{"compound": "Sc2Ge2O7", "space_group": "P-1", "system": "(001) surface", "method": "r2SCAN", "surface ionization potential [eV]": 7.58}
{"compound": "VSnMnF6", "space_group": "No. 163", "method": "r2SCAN with spin–orbit coupling", "magnetocrystalline anisotropy K [MJ/m³]": 0.080, "magnetic anisotropy energy (MAE) [meV per magnetic atom]": 0.033, "μ₀M_spin [T]": 0.17}
{"compound": "MoRh2Zn", "space_group": "P4/mmm", "method": "r2SCAN", "DOS(EF) [per eV per atom]": 0.55}
{"compound": "GaInAg2Te4", "space_group": "No. 82", "system": "Ga-site vanadium", "method": "r2SCAN+rVV10 with HSE06 band edges", "remark": "further charges may be stable", "ε(-/0) − Ev [eV]": 1.10, "Ec − ε(-/0) [eV]": 0.03}